FeHfSb2 (space group P-3m1) by r2SCAN => unit-cell volume (4 atoms) 82.36 Å³
MgIn<sub>2</sub>O<sub>4</sub> (space group Imma) by r2SCAN => unit-cell volume 350.8 Å³, number of formula units Z 4
Tl<sub>2</sub>Sr<sub>3</sub>Pb<sub>2</sub>F<sub>12</sub> (space group C2/m) by r2SCAN => unit-cell volume 705.7 Å³, number of atoms in the cell 38
Cd<sub>3</sub>BeSeTe<sub>3</sub> (space group R3m) by HSE06 => unit-cell volume (hexagonal axes, Z = 3) 728.6 Å³, volume per atom 30.36 Å³
IrCoGe (space group P6<sub>3</sub>/mmc) by PBEsol => unit-cell volume (Z = 2) 75.69 Å³
BaPtGe (space group P2<sub>1</sub>3) by PET-OMAD-S (machine-learned potential) => unit-cell volume (Z = 4) 305.9 Å³
Ag<sub>3</sub>AuO<sub>2</sub> (space group R-3m) by r2SCAN+rVV10 => unit-cell volume (hexagonal axes) 312.7 Å³, number of formula units Z 3
Sr<sub>2</sub>RuGa (space group R3m) by HSE06 => unit-cell volume (hexagonal axes) 395.6 Å³, number of atoms in the cell 12